First-principles data

LiSr2NH2 (space group Pnma), electrons | r²SCAN + spin-orbit coupling | highest power factor over relaxation time (300 K) 11 ×10¹⁰ W/(m K² s) | highest power factor over relaxation time (600 K) 32 ×10¹⁰ W/(m K² s) | highest power factor over relaxation time (900 K) 44 ×10¹⁰ W/(m K² s)
layered hexagonal MgMoN2, holes | r²SCAN + spin-orbit coupling (remark: The undoped crystal's own electrons and holes change the coefficient by 10 μV/K or more up to 10¹⁸ per cm³ at 900 K, and the second set's often at heavier doping and lower temperature too. Those values hang on the gap, and on giving electrons and holes the same relaxation time. r2SCAN usually makes a gap too narrow. HSE06 gives these bands a gap of 1.24 eV) | highest power factor over relaxation time (300 K) 3.2 ×10¹⁰ W/(m K² s) | highest power factor over relaxation time (600 K) 9.3 ×10¹⁰ W/(m K² s) | highest power factor over relaxation time (900 K) 16 ×10¹⁰ W/(m K² s)
Al2B2As3P (space group Pm) | PET-OMat-S (machine-learned potential) | bulk modulus 93 GPa
Ti4NbIr (space group #12) | r2SCAN | states at Fermi level with spin-orbit coupling 1.05 per eV per atom | cohesive energy with spin-orbit coupling 5.61 eV/atom
V4W4Mo (space group I4/mmm) | r2SCAN | width of hyperbolic range 0.00 eV | mean interband ε2 from 800 to 2500 nm 39
Na8GeAs4 (space group #227), C_As center, Δμ at the growth limit of lowest defect ΔHf | r²SCAN with HSE06 band edges (remark: further charges may be stable) | formation energy with Fermi level in mid gap 3.80 eV
Cs3NaPu2Cl9 (space group #164) | r²SCAN+rVV10 | sizes of spin moments (with spin-orbit coupling, Pu) 4.87 μB
Ag4S2F3 (space group #15) | r2SCAN | states at the Fermi level 0.26 per eV per atom
C22H30CdCl2N10O6S2 (space group #2) | r²SCAN+rVV10 | mean Bader basin volume (Cl) 32.3 Å³
Ba2ZnSb2 (space group Ibam), temperature: 600, bands: hse06, doping: 19 | Boltzmann transport at a constant relaxation time (r²SCAN's bands fitted to HSE06's, with spin-orbit coupling) | Seebeck coefficient with 10¹⁹ holes per cm³ at 600 K from the bands alone 358 μV/K | conductivity mass with 10¹⁹ holes per cm³ at 600 K 0.54 mₑ | complexity factor with 10¹⁹ holes per cm³ at 600 K 1.8 | peak power factor with holes at 600 K for 10 fs 17.5 μW/(cm K²) | peak power factor with holes at 600 K for 10 fs along the best axis 39.9 μW/(cm K²) | ratio of the best axis's peak power factor with holes at 600 K to the worst axis's at that doping 14.6
BiCo2GaS6 (space group P21/m) | r2SCAN | volume 18.7 Å³ per atom
BaNiO2 (space group #63) | r2SCAN | nearest neighbours (Ni–O) 1.88 Å | nearest neighbours (Ba–O) 2.70 Å
Mg2HgO3 (space group #63) | AM05 | density of states within about 0.4 eV of the Fermi level 0.055 states/eV per atom
Si0.125Ge0.875–Si0.6875Ge0.3125 heterointerface, pseudomorphic on Si0.75Ge0.25(001) | HSE06 + spin-orbit coupling | electron barrier from the first layer into the second -0.232 eV | hole barrier from the first layer into the second 0.587 eV | computed first layer's gap 0.654 eV | computed second layer's gap 1.01 eV
SrFe6Ge6 (space group #191) | r2SCAN | bulk modulus 113 GPa
BiNb3(PO4)6 (space group R3) | r2SCAN | computed least direct gap slope with log volume -0.41 eV | hydrostatic bulk modulus 55.3 GPa
Ba2UO2(PO4)2 (space group #2) | r2SCAN | rms displacement along one axis at 0 K (Ba) 0.040 Å | rms displacement along one axis at 0 K (U) 0.030 Å | rms displacement along one axis at 0 K (P) 0.043 Å | rms displacement along one axis at 0 K (O) 0.064 Å
ScPd2Cd (space group Fm-3m) | LDA | bulk modulus 150 GPa
MgZn7O8 (space group #156), Li_Mg center | r²SCAN with HSE06 band edges (remark: further charges may be stable) | transition level above valence band (0/-1) 0.57 eV | transition level below conduction band (0/-1) 2.24 eV
ZnTiN2 (space group Pna21), electrons | r²SCAN + spin-orbit coupling | Seebeck coefficient at 300 K (doping 1e+18 per cm³) -554 μV/K | Seebeck coefficient at 300 K (doping 1e+19 per cm³) -358 μV/K | Seebeck coefficient at 300 K (doping 1e+20 per cm³) -173 μV/K | Seebeck coefficient at 300 K (doping 1e+21 per cm³) -59 μV/K
Pt2TlSn (space group #59) | r2SCAN | plasma frequency 6.29 eV | rms Fermi velocity 9.59 ×10⁵ m/s | resistivity times mean free path 12.3 ×10⁻¹⁶ Ω m² | lowest plasma frequency 4.83 eV | highest plasma frequency 7.15 eV | resistivity times mean free path along best axis 9.27 ×10⁻¹⁶ Ω m²
TiPd2Cd (space group #123) | vdW-DF-cx | volume 16.2 Å³ per atom
C15H17N3O (space group P-1) | r²SCAN+rVV10 | volume 8.4 Å³ per atom
SrMg5Pd2 (space group #71) | r2SCAN | resistivity times mean free path along worst axis 14.7 ×10⁻¹⁶ Ω m²